Simulation summary

We ran r²SCAN on B20 FeGe [P213] and found that its Fe 3d orbital occupancy per atom is 6.9, its occupied Fe 3d band center relative to the Fermi level is -2.62 eV, its Ge 4s orbital occupancy per atom is 1.5, its occupied Ge 4s band center relative to the Fermi level is -9.31 eV, its Ge 4p orbital occupancy per atom is 2.9 and its occupied Ge 4p band center relative to the Fermi level is -4.55 eV. When Ca1 O6 Pb2 W1 [P21/c] is calculated with r²SCAN, the Pb 6s orbital occupancy per atom is 1.9, the occupied Pb 6s band center relative to the valence band maximum is -5.86 eV, the Pb 6p orbital occupancy per atom is 0.9, the occupied Pb 6p band center relative to the valence band maximum is -3.34 eV, the W 5d orbital occupancy per atom is 3.0 and the occupied W 5d band center relative to the valence band maximum is -4.56 eV. When Au1 Cu2 Sn1 [Ama2] is calculated with r²SCAN, the Sn 5p orbital occupancy per atom is 3.2 and the occupied Sn 5p band center relative to the Fermi level is -3.91 eV. We ran r²SCAN on Ba2PtAu3 [Pmm2] and found that its Ba 5p orbital occupancy per atom is 6.0, its occupied Ba 5p band center relative to the Fermi level is -13.64 eV, its Pt 5d orbital occupancy per atom is 9.4, its occupied Pt 5d band center relative to the Fermi level is -2.24 eV, its Au 5d orbital occupancy per atom is 9.8 and its occupied Au 5d band center relative to the Fermi level is -4.32 eV.